Simulation summary

| compound | symmetry | method | result |
|---|---|---|---|
| BaSrMgIn | #216 | r²SCAN | 11 component of the elastic stiffness tensor in Voigt notation 31.6 GPa; 12 component of the elastic stiffness tensor in Voigt notation 19.0 GPa; 44 component of the elastic stiffness tensor in Voigt notation 24.3 GPa |
| YZr6Sn4 | R-3m | r²SCAN | 11 component of the elastic stiffness tensor in Voigt notation 147 GPa; 12 component of the elastic stiffness tensor in Voigt notation 72.0 GPa; 13 component of the elastic stiffness tensor in Voigt notation 58.3 GPa; 33 component of the elastic stiffness tensor in Voigt notation 211 GPa; 44 component of the elastic stiffness tensor in Voigt notation 31.1 GPa; 14 component of the elastic stiffness tensor in Voigt notation -23.8 GPa |
| CaPd5Au2 | #139 | r²SCAN | 11 component of the elastic stiffness tensor in Voigt notation 206 GPa; 12 component of the elastic stiffness tensor in Voigt notation 84.6 GPa; 13 component of the elastic stiffness tensor in Voigt notation 130 GPa; 33 component of the elastic stiffness tensor in Voigt notation 172 GPa; 44 component of the elastic stiffness tensor in Voigt notation 69.6 GPa; 66 component of the elastic stiffness tensor in Voigt notation 32.7 GPa |
| Mg2VO3 | #164 | r2SCAN+U | 11 component of the elastic stiffness tensor in Voigt notation 323 GPa; 12 component of the elastic stiffness tensor in Voigt notation 85.9 GPa; 13 component of the elastic stiffness tensor in Voigt notation 95.1 GPa; 33 component of the elastic stiffness tensor in Voigt notation 354 GPa; 44 component of the elastic stiffness tensor in Voigt notation 135 GPa; 14 component of the elastic stiffness tensor in Voigt notation 2.5 GPa |
| Ni2Rh3Pt4 | C2/m | r²SCAN | 46 component of the elastic stiffness tensor in Voigt notation 4.1 GPa |
| Fe3PtP4 | #6 | r²SCAN | 11 component of the elastic stiffness tensor in Voigt notation 411 GPa; 12 component of the elastic stiffness tensor in Voigt notation 95.5 GPa; 13 component of the elastic stiffness tensor in Voigt notation 120 GPa; 22 component of the elastic stiffness tensor in Voigt notation 334 GPa; 23 component of the elastic stiffness tensor in Voigt notation 140 GPa; 33 component of the elastic stiffness tensor in Voigt notation 350 GPa |
| Ca4AgGa | #123 | r²SCAN | 11 component of the elastic stiffness tensor in Voigt notation 57.3 GPa; 12 component of the elastic stiffness tensor in Voigt notation 11.4 GPa; 13 component of the elastic stiffness tensor in Voigt notation 18.4 GPa; 33 component of the elastic stiffness tensor in Voigt notation 41.3 GPa; 44 component of the elastic stiffness tensor in Voigt notation 18.4 GPa; 66 component of the elastic stiffness tensor in Voigt notation 15.4 GPa |
| Bi2MnSnO6 | #146 | r2SCAN+U | 15 component of the elastic stiffness tensor in Voigt notation 9.2 GPa |
| CuAs | P63/mmc | r²SCAN | 11 component of the elastic stiffness tensor in Voigt notation 158 GPa; 12 component of the elastic stiffness tensor in Voigt notation 108 GPa; 13 component of the elastic stiffness tensor in Voigt notation 75.0 GPa; 33 component of the elastic stiffness tensor in Voigt notation 191 GPa; 44 component of the elastic stiffness tensor in Voigt notation 24.5 GPa |
| Y5Rh2In4 | Pbam | r²SCAN | 11 component of the elastic stiffness tensor in Voigt notation 119 GPa; 12 component of the elastic stiffness tensor in Voigt notation 43.8 GPa; 13 component of the elastic stiffness tensor in Voigt notation 56.6 GPa; 22 component of the elastic stiffness tensor in Voigt notation 133 GPa; 23 component of the elastic stiffness tensor in Voigt notation 51.9 GPa; 33 component of the elastic stiffness tensor in Voigt notation 109 GPa |
| Pt3GaB | #155 | r²SCAN | 11 component of the elastic stiffness tensor in Voigt notation 245 GPa; 12 component of the elastic stiffness tensor in Voigt notation 171 GPa; 13 component of the elastic stiffness tensor in Voigt notation 135 GPa; 33 component of the elastic stiffness tensor in Voigt notation 308 GPa; 44 component of the elastic stiffness tensor in Voigt notation 20.6 GPa; 14 component of the elastic stiffness tensor in Voigt notation 3.1 GPa |
| C12H12AgK5N2O22S4 | #2 | r2SCAN+rVV10 | 44 component of the elastic stiffness tensor in Voigt notation 19.7 GPa; 55 component of the elastic stiffness tensor in Voigt notation 9.6 GPa; 66 component of the elastic stiffness tensor in Voigt notation 11.5 GPa; 14 component of the elastic stiffness tensor in Voigt notation 1.5 GPa; 15 component of the elastic stiffness tensor in Voigt notation 1.1 GPa; 16 component of the elastic stiffness tensor in Voigt notation -2.5 GPa |
| Sr2EuCu2RuO8 | #123 | r²SCAN | 11 component of the elastic stiffness tensor in Voigt notation 318 GPa; 12 component of the elastic stiffness tensor in Voigt notation 126 GPa; 13 component of the elastic stiffness tensor in Voigt notation 78.4 GPa; 33 component of the elastic stiffness tensor in Voigt notation 189 GPa; 44 component of the elastic stiffness tensor in Voigt notation 52.1 GPa; 66 component of the elastic stiffness tensor in Voigt notation 99.7 GPa |
| Y4ScMg3 | P4/mmm | r²SCAN | 11 component of the elastic stiffness tensor in Voigt notation 60.7 GPa; 12 component of the elastic stiffness tensor in Voigt notation 26.6 GPa; 13 component of the elastic stiffness tensor in Voigt notation 39.0 GPa; 33 component of the elastic stiffness tensor in Voigt notation 55.6 GPa; 44 component of the elastic stiffness tensor in Voigt notation 43.9 GPa; 66 component of the elastic stiffness tensor in Voigt notation 35.0 GPa |
| delafossite AgRhO2 | R-3m | r²SCAN | 11 component of the elastic stiffness tensor in Voigt notation 234 GPa; 12 component of the elastic stiffness tensor in Voigt notation 99.9 GPa; 13 component of the elastic stiffness tensor in Voigt notation 125 GPa; 33 component of the elastic stiffness tensor in Voigt notation 343 GPa; 44 component of the elastic stiffness tensor in Voigt notation 15.1 GPa; 14 component of the elastic stiffness tensor in Voigt notation -4.0 GPa |
| YPd3 | #194 | r²SCAN | 11 component of the elastic stiffness tensor in Voigt notation 201 GPa; 12 component of the elastic stiffness tensor in Voigt notation 99.2 GPa; 13 component of the elastic stiffness tensor in Voigt notation 99.8 GPa; 33 component of the elastic stiffness tensor in Voigt notation 219 GPa; 44 component of the elastic stiffness tensor in Voigt notation 38.9 GPa |